[HSE06] BiIO₂Sr (space group Cmcm): calculated direct band gap = 4.28 eV
[HSE06] wolframite-type scandium tantalate (space group P2/c): calculated direct band gap = 5.84 eV